First-principles data

Sn3SiO8 [#148] by rigid-ion Morse (force field) -> volume of the unit cell (hexagonal axes) 370.1 Å³, number of formula units Z 3, volume per atom 10.28 Å³